HfZr2P2 (P4/mbm) was studied in DFT (r2SCAN), where its ħω_p equals 2.87 eV, its v_F,rms equals 4.67 ×10⁵ m/s, its ρλ equals 29.4 ×10⁻¹⁶ Ω m², its smallest intraband plasma frequency equals 2.81 eV, its maximum plasma energy ħω_p equals 2.90 eV and its ρλ along the most favorable axis equals 29.2 ×10⁻¹⁶ Ω m².
Hf3VS8 (C2/m) was studied in r²SCAN+rVV10, where its ħω_p equals 0.36 eV, its v_F,rms equals 1.49 ×10⁵ m/s, its ρλ equals 669 ×10⁻¹⁶ Ω m², its smallest intraband plasma frequency equals 0.12 eV, its maximum plasma energy ħω_p equals 0.45 eV and its ρλ along the most favorable axis equals 462 ×10⁻¹⁶ Ω m².
Ca2CoZnN (P4/mmm) was studied in DFT (r2SCAN), where its ħω_p equals 3.50 eV, its v_F,rms equals 4.03 ×10⁵ m/s, its ρλ equals 17.0 ×10⁻¹⁶ Ω m², its smallest intraband plasma frequency equals 3.47 eV, its maximum plasma energy ħω_p equals 3.51 eV and its ρλ along the most favorable axis equals 16.2 ×10⁻¹⁶ Ω m².
HfTiCSe (P-6m2) was studied in DFT (r2SCAN), where its ħω_p equals 2.69 eV, its v_F,rms equals 4.20 ×10⁵ m/s, its ρλ equals 33.9 ×10⁻¹⁶ Ω m², its smallest intraband plasma frequency equals 2.27 eV, its maximum plasma energy ħω_p equals 2.88 eV and its ρλ along the most favorable axis equals 28.7 ×10⁻¹⁶ Ω m².
Within DFT (r2SCAN), MgIrAs (Pnma) is found to have a ħω_p of 3.04 eV, a v_F,rms of 4.25 ×10⁵ m/s, a ρλ of 24.1 ×10⁻¹⁶ Ω m², a smallest intraband plasma frequency of 2.47 eV, a maximum plasma energy ħω_p of 3.39 eV and a ρλ along the most favorable axis of 19.5 ×10⁻¹⁶ Ω m².
Hf2MnIr (Fm-3m) was studied in DFT (r2SCAN), where its ħω_p equals 2.69 eV, its v_F,rms equals 5.56 ×10⁵ m/s and its ρλ equals 40.5 ×10⁻¹⁶ Ω m².
EuCuIn4 (Cmcm) was studied in DFT (r2SCAN), where its ħω_p equals 4.00 eV, its v_F,rms equals 6.45 ×10⁵ m/s, its ρλ equals 21.4 ×10⁻¹⁶ Ω m², its smallest intraband plasma frequency equals 3.76 eV, its maximum plasma energy ħω_p equals 4.36 eV and its ρλ along the most favorable axis equals 19.2 ×10⁻¹⁶ Ω m².
RhIrPd (P-3m1) was studied in DFT (r2SCAN), where its ħω_p equals 7.00 eV, its v_F,rms equals 4.33 ×10⁵ m/s, its ρλ equals 5.13 ×10⁻¹⁶ Ω m², its smallest intraband plasma frequency equals 5.16 eV, its maximum plasma energy ħω_p equals 7.76 eV and its ρλ along the most favorable axis equals 4.26 ×10⁻¹⁶ Ω m².
ScW4O12 (C2/m) was studied in r²SCAN+U, where its ħω_p equals 2.92 eV, its v_F,rms equals 6.43 ×10⁵ m/s, its ρλ equals 37.5 ×10⁻¹⁶ Ω m², its smallest intraband plasma frequency equals 2.03 eV, its maximum plasma energy ħω_p equals 3.91 eV and its ρλ along the most favorable axis equals 21.9 ×10⁻¹⁶ Ω m².
NbW3Be8 (P3m1) was studied in DFT (r2SCAN), where its ħω_p equals 3.54 eV, its v_F,rms equals 4.55 ×10⁵ m/s, its ρλ equals 18.6 ×10⁻¹⁶ Ω m², its smallest intraband plasma frequency equals 2.81 eV, its maximum plasma energy ħω_p equals 4.67 eV and its ρλ along the most favorable axis equals 10.8 ×10⁻¹⁶ Ω m².
Within DFT (r2SCAN), half-Heusler GdAuPb is found to have a ħω_p of 0.22 eV and a v_F,rms of 2.27 ×10⁵ m/s.
Within DFT (r2SCAN), Zr2Fe2Zn (Immm) is found to have a ħω_p of 2.54 eV, a v_F,rms of 2.20 ×10⁵ m/s, a ρλ of 19.1 ×10⁻¹⁶ Ω m², a smallest intraband plasma frequency of 2.34 eV, a maximum plasma energy ħω_p of 2.90 eV and a ρλ along the most favorable axis of 15.7 ×10⁻¹⁶ Ω m².